At the r2SCAN meta-GGA level, tetragonal As2FeLa2O2Ru [No. 115] shows an energy above hull of 40 meV/atom, a cohesive energy of 5.79 eV/atom, a states at Fermi level of 0.07 per eV per atom, an unenhanced Sommerfeld coefficient of 1.28 mJ/(mol K²) and a density of 7.06 g/cm³.

At the r2SCAN meta-GGA level, tetragonal AuGe4Ir3La2 [No. 115] shows an energy above hull of 64 meV/atom, a cohesive energy of 5.59 eV/atom, a states at Fermi level of 0.48 per eV per atom, an unenhanced Sommerfeld coefficient of 11.4 mJ/(mol K²), a density of 11.55 g/cm³ and a formation energy with spin-orbit coupling of -0.770 eV/atom.